First-principles data

[anisotropic Eliashberg theory in r²SCAN] MgTi3N4 (Pm-3m), spin-orbit: if heavy: superconducting transition temperature from anisotropic Eliashberg theory in r2SCAN, including any correction for spin-orbit coupling = 4.7 K
[anisotropic Eliashberg theory in r²SCAN] Ti5C4H (I4/m), spin-orbit: if heavy: superconducting transition temperature from anisotropic Eliashberg theory in r2SCAN, including any correction for spin-orbit coupling = 1.5 K
[anisotropic Eliashberg theory in r²SCAN] Sc2RuZn3 (R-3m): superconducting transition temperature from anisotropic Eliashberg theory in r2SCAN, including any correction for spin-orbit coupling = 0.5 K
[anisotropic Eliashberg theory in r²SCAN] YZr2N3 (P4/nmm), spin-orbit: if heavy: superconducting transition temperature from anisotropic Eliashberg theory in r2SCAN, including any correction for spin-orbit coupling = 13.2 K
[anisotropic Eliashberg theory in r²SCAN] Mg4RhCu6P6 (Im-3m), spin-orbit: if heavy: superconducting transition temperature from anisotropic Eliashberg theory in r2SCAN, including any correction for spin-orbit coupling = 0.7 K
[anisotropic Eliashberg theory in r²SCAN] TbGa3 (P6_3/mmc): superconducting transition temperature from anisotropic Eliashberg theory in r2SCAN, including any correction for spin-orbit coupling = 0.0 K